Calculated properties

r²SCAN+rVV10 run on Co2B (211)/LaZn (100) stack finished: work of separation = 3.50 J/m², shortest distance across = 2.24 Å, contact potential = 0.87 eV
r²SCAN+rVV10 run on P-3m1 Sb2Te(0001) on Fm-3m Cu(100), fit 4 finished: work of separation = 1.38 J/m², shortest distance across = 2.48 Å, contact potential = -0.491 eV
r²SCAN+rVV10 run on Au (111)–Ca-terminated CaSnO3 (010) interface (remark: this method failed a lab check: a work of adhesion's change between two substrates) finished: work of separation = 0.84 J/m², work of adhesion (at most twice the metal's surface energy) = 0.84 J/m², contact angle = 109 degrees
r²SCAN+rVV10 run on Ba3P2O8 (0001)/AlN (11-20) stack finished: work of separation = 0.662 J/m², shortest distance across = 1.91 Å, interface dipole = -3.34 eV
r²SCAN+rVV10 run on K (100)/SrSb2O6 (10-12) stack (remark: this method failed a lab check: work of separation) finished: work of separation = 1.74 J/m²
r²SCAN+rVV10 run on BaCu2Se2 (101)/hexagonal CdSe (10-10) stack finished: work of separation = 0.895 J/m², shortest distance across = 2.47 Å, interface dipole = -0.0856 eV
r²SCAN+rVV10 run on RbF (100)/InGaN2 (100) [wurtzite (11-20)] stack finished: work of separation = 0.980 J/m², shortest distance across = 2.37 Å, interface dipole = -2.88 eV
r²SCAN+rVV10 run on MgO (100)/NaMgAs (001) stack finished: work of separation = 0.393 J/m², shortest distance across = 2.46 Å, interface dipole = 0.0643 eV
r²SCAN+rVV10 run on R-3m NaScO2(0001) on P-3m1 Rb2PtC2(10-10) finished: work of separation = 1.21 J/m², shortest distance across = 2.56 Å, interface dipole = -0.966 eV
r²SCAN+rVV10 run on Pd20Te7 (01-12)/FeSi2 (110) stack (remark: this method failed a lab check: work of separation) finished: work of separation = 3.01 J/m²
r²SCAN+rVV10 run on Fm-3m HfN(100) on Fm-3m TiC(100) finished: work of separation = 4.72 J/m², shortest distance across = 2.18 Å, contact potential = -2.14 eV
r²SCAN+rVV10 run on MnPt (110)/TaSi2 (0001) stack finished: work of separation = 3.85 J/m², shortest distance across = 2.46 Å, contact potential = 0.183 eV
r²SCAN+rVV10 run on δ-NbN (100)/SiGe (110) stack (remark: this method failed a lab check: work of separation) finished: work of separation = 1.78 J/m²
r²SCAN+rVV10 run on Li(110) on HfC(001) (rock salt structure) finished: work of separation = 1.61 J/m², work of adhesion (at most twice the metal's surface energy) = 1.10 J/m², contact angle = 0 degrees, spacing = 1.98 Å
r²SCAN+rVV10 run on Hf2S (0001)/Au (111) stack finished: work of separation = 3.90 J/m², shortest distance across = 2.69 Å, contact potential = -0.652 eV
r²SCAN+rVV10 run on FeP2 (101)/LiCl (100) stack finished: work of separation = 0.33 J/m², shortest distance across = 2.52 Å, interface dipole = 0.99 eV
r²SCAN+rVV10 run on tetragonal PbTiO3 (100)/monoclinic Al2O3 (100) stack finished: work of separation = 2.03 J/m², shortest distance across = 1.94 Å, interface dipole = -0.65 eV
r²SCAN+rVV10 run on SrO2 (001)/SnO2 (100) stack, fit 2 finished: work of separation = 0.328 J/m², shortest distance across = 2.48 Å, interface dipole = -0.708 eV
r²SCAN+rVV10 run on LaCuOS (001)/SrCuAs (10-10) stack finished: work of separation = 1.23 J/m², shortest distance across = 2.18 Å, interface dipole = 1.20 eV
r²SCAN+rVV10 run on PaAs2 (001)/Cu (100) stack finished: work of separation = 2.14 J/m², shortest distance across = 2.29 Å, contact potential = 0.0417 eV
r²SCAN+rVV10 run on Ir (111)–rutile-structured GeO2 (101) interface (remark: this method failed a lab check: a work of adhesion's change between two substrates) finished: work of separation = 1.48 J/m², work of adhesion (at most twice the metal's surface energy) = 1.48 J/m², contact angle = 119 degrees
r²SCAN+rVV10 run on Nb(110) on TiSi-ended Ti5Si3(10−11) (Mn5Si3 structure) finished: work of separation = 3.94 J/m², work of adhesion (at most twice the metal's surface energy) = 3.94 J/m², contact angle = 54 degrees, spacing = 1.71 Å
r²SCAN+rVV10 run on Ta (110)–ZrN (001) interface finished: work of separation = 3.32 J/m², work of adhesion (at most twice the metal's surface energy) = 3.32 J/m², contact angle = 81 degrees, spacing = 2.19 Å
r²SCAN+rVV10 run on SiO2 (110) (I-42d)/monoclinic BiVO4 (010) stack finished: work of separation = 2.25 J/m², shortest distance across = 1.68 Å, interface dipole = 1.46 eV
r²SCAN+rVV10 run on Pm-3m LaZn(110) on Fm-3m Cu(100), fit 2 finished: work of separation = 2.53 J/m², shortest distance across = 2.46 Å, contact potential = -1.45 eV
r²SCAN+rVV10 run on R-3 MnTiO3(10-14) on R-3c LaAlO3(11-20) finished: work of separation = 1.94 J/m², shortest distance across = 1.91 Å, interface dipole = 0.18 eV
r²SCAN+rVV10 run on Pd (100)/Lu2O3 (100) stack (remark: this method failed a lab check: work of separation) finished: work of separation = 1.55 J/m²
r²SCAN+rVV10 run on Ta2C (0001)/Cu2ZnGeSe4 (101) stack (remark: this method failed a lab check: work of separation) finished: work of separation = 3.32 J/m²
r²SCAN+rVV10 run on NaN3 (11-20)/CuGaS2 (101) stack, fit 2 finished: work of separation = 0.555 J/m², shortest distance across = 2.00 Å, interface dipole = -1.28 eV
r²SCAN+rVV10 run on P42/mnm SnO2(100) on F-43m ZnSe(110) finished: work of separation = 0.555 J/m², shortest distance across = 1.99 Å, interface dipole = 0.671 eV
r²SCAN+rVV10 run on LaTaO4 (100)/KTaO3 (110) stack finished: work of separation = 1.15 J/m², shortest distance across = 2.45 Å, interface dipole = 0.85 eV
r²SCAN+rVV10 run on Fm-3m HfN(100) on I4/mmm Rb2HgO2(001) (remark: this method failed a lab check: work of separation) finished: work of separation = 1.53 J/m²